DFT results

| Crystal | Space group | Method | Result |
|---|---|---|---|
| Zr$_4$Ti$_3$ | P6$_3$/m, No. 176 | r2SCAN meta-GGA | cell volume (Z = 2) 291.8 Å³ |
| BaNiTiS$_3$ | Cmcm, No. 63 | r2SCAN meta-GGA | cell volume (Z = 4) 466.8 Å³ |
| C$_3$H$_{11}$N$_6$O$_3$PS$_2$ | P$\bar{1}$, No. 2 | r2SCAN+rVV10 | cell volume 525.2 Å³; number of formula units Z 2 |
| LaSnTe | P4/nmm, No. 129 | r2SCAN meta-GGA | cell volume 191.9 Å³; number of atoms in the cell 6 |
| Ag8Au2Zn | C2/m | r2SCAN meta-GGA | cell volume (Z = 2) 374.7 Å³ |
| B$_7$P$_3$Sb$_4$ | R3m, No. 160 | DFT (PBEsol) | cell volume (hexagonal axes, 42 atoms) 636.7 Å³ |
| W$_2$SiGe | Cmmm, No. 65 | DFT (PBEsol) | cell volume (8 atoms) 118.5 Å³ |
| HfZrGeSiO$_8$ | Pm, No. 6 | SevenNet-l3i5+D3(BJ) (machine-learned potential) | cell volume 128.8 Å³; number of atoms in the cell 12 |
| Cd$_2$HgS$_2$Te | P3m1, No. 156 | Stillinger-Weber (force field) | cell volume (6 atoms) 164.8 Å³ |
| Gd$_2$CI$_2$ | P$\bar{3}$m1, No. 164 | r2SCAN+rVV10 | cell volume (5 atoms) 138.6 Å³; volume per atom 27.71 Å³ |
| niobium oxyphosphate (NbO(PO$_4$)) | P4$_2$/mbc, No. 135 | r2SCAN meta-GGA | cell volume (Z = 8) 803.0 Å³ |
| BaNbO$_2$N | P4/mmm, No. 123 | r2SCAN+rVV10 | cell volume (Z = 1) 68.95 Å³ |